Task: estimate the r2SCAN+U result for tetragonal CaMgMnCl₆ in P4₂nm, tetragonal.
Answer: minimum Mg–Cl interatomic distance 2.51 angstrom, minimum Mn–Cl interatomic distance 2.55 angstrom and minimum Ca–Cl interatomic distance 2.71 angstrom

Q: What does r2SCAN give for Ba2Cu4GaGe3 in P-4m2?
A: The minimum Cu–Ge interatomic distance is 2.51 angstrom, the minimum Cu–Ga interatomic distance is 2.54 angstrom and the minimum Ba–Ge interatomic distance is 3.37 angstrom.

Q: What does r2SCAN give for tetragonal Mg₂Pd₅Ag in I4/mmm, tetragonal?
A: The minimum Mg–Pd interatomic distance is 2.78 angstrom, the minimum Pd–Ag interatomic distance is 2.78 angstrom and the distance between nearest palladium atoms is 2.78 angstrom.

Q: What does r2SCAN+rVV10 give for C8H20NiO4P2S4 in P21/c?
A: The minimum H–C interatomic distance is 1.09 angstrom, the minimum C–O interatomic distance is 1.46 angstrom, the minimum P–O interatomic distance is 1.58 angstrom, the minimum P–S interatomic distance is 2.00 angstrom and the minimum Ni–S interatomic distance is 2.21 angstrom.

Q: What does r2SCAN+rVV10 give for NiMnSe2 in P4/mmm?
A: The minimum Mn–Se interatomic distance is 2.61 angstrom and the minimum Ni–Se interatomic distance is 2.61 angstrom.

Task: estimate the r2SCAN+U result for monoclinic iron(II) pyrophosphate in P2₁/c, monoclinic.
Answer: minimum P–O interatomic distance 1.52 angstrom and minimum Fe–O interatomic distance 2.02 angstrom

Task: estimate the r2SCAN+rVV10 result for Th6PdSb2 in P-62m.
Answer: minimum Th–Pd interatomic distance 2.95 angstrom and minimum Th–Sb interatomic distance 3.28 angstrom

Q: What does r2SCAN give for rhombohedral Cs₄IrO₆ in R-3c, rhombohedral?
A: The minimum Ir–O interatomic distance is 1.88 angstrom and the minimum Cs–O interatomic distance is 2.88 angstrom.

Q: What does r2SCAN give for Gd3RuO7 in Cmc21?
A: The minimum Ru–O interatomic distance is 1.91 angstrom and the minimum Gd–O interatomic distance is 2.25 angstrom.

Task: estimate the r2SCAN+rVV10 result for orthorhombic C₁₄H₁₈N₃OP in Cmc2₁, orthorhombic.
Answer: minimum H–N interatomic distance 1.02 angstrom, minimum C–H interatomic distance 1.08 angstrom, distance between nearest carbon atoms 1.39 angstrom, minimum C–N interatomic distance 1.40 angstrom and minimum P–O interatomic distance 1.49 angstrom

Task: estimate the r2SCAN+rVV10 result for orthorhombic RbKAgAs in Ama2, orthorhombic.
Answer: minimum Ag–As interatomic distance 2.54 angstrom, minimum K–As interatomic distance 3.44 angstrom and minimum Rb–K interatomic distance 3.47 angstrom

Q: What does r2SCAN+U give for cubic Fr₃MoF₆ in Fm-3m, cubic?
A: The minimum Mo–F interatomic distance is 2.06 angstrom and the minimum Fr–F interatomic distance is 2.86 angstrom.

Q: What does r2SCAN+U+rVV10 give for tetragonal Rb₂NiAuBr₆ in I4/mmm, tetragonal?
A: The minimum Ni–Br interatomic distance is 2.41 angstrom, the minimum Au–Br interatomic distance is 2.56 angstrom and the minimum Rb–Br interatomic distance is 3.68 angstrom.

Q: What does r2SCAN give for MgNiSn in F-43m?
A: The minimum Mg–Ni interatomic distance is 2.63 angstrom and the minimum Ni–Sn interatomic distance is 2.63 angstrom.

Q: What does r2SCAN give for Sr2PoO4 in Pbam?
A: The minimum Po–O interatomic distance is 2.22 angstrom and the minimum Sr–O interatomic distance is 2.52 angstrom.

Task: estimate the r2SCAN+rVV10 result for AgPdSbTe3 in Pnma.
Answer: minimum Pd–Te interatomic distance 2.64 angstrom, minimum Ag–Te interatomic distance 2.82 angstrom and minimum Sb–Te interatomic distance 2.94 angstrom

Task: estimate the r2SCAN result for orthorhombic Sr₂AuNpS₅ in Cmc2₁, orthorhombic.
Answer: minimum Au–S interatomic distance 2.35 angstrom, minimum Np–S interatomic distance 2.65 angstrom and minimum Sr–S interatomic distance 3.02 angstrom

Q: What does r2SCAN+rVV10 give for monoclinic Tl₂SrPuSe₄ in P2/m, monoclinic?
A: The minimum Pu–Se interatomic distance is 2.80 angstrom, the minimum Sr–Se interatomic distance is 3.06 angstrom and the minimum Tl–Se interatomic distance is 3.20 angstrom.

Task: estimate the r2SCAN result for orthorhombic ZrTiRu in Imma, orthorhombic.
Answer: minimum Ti–Ru interatomic distance 2.60 angstrom and minimum Zr–Ru interatomic distance 2.88 angstrom

Task: estimate the r2SCAN+U result for trigonal AgMgCrF₆ in P-31c, trigonal.
Answer: minimum Cr–F interatomic distance 1.92 angstrom, minimum Mg–F interatomic distance 1.99 angstrom and minimum Ag–F interatomic distance 2.46 angstrom

Task: estimate the r2SCAN result for monoclinic Li₂CuNpS₄ in P2/m, monoclinic.
Answer: minimum Cu–S interatomic distance 2.36 angstrom, minimum Li–S interatomic distance 2.50 angstrom and minimum Np–S interatomic distance 2.57 angstrom

Q: What does r2SCAN+rVV10 give for LaY2Bi3 in Immm?
A: The minimum Y–Bi interatomic distance is 3.15 angstrom and the minimum La–Bi interatomic distance is 3.21 angstrom.

Task: estimate the r2SCAN result for orthorhombic Ti₂Cr in Cmcm, orthorhombic.
Answer: minimum Ti–Cr interatomic distance 2.76 angstrom and distance between nearest titanium atoms 2.76 angstrom

Q: What does r2SCAN+rVV10 give for RaPb2As2 in R-3m?
A: The minimum Pb–As interatomic distance is 2.89 angstrom and the minimum Ra–As interatomic distance is 3.35 angstrom.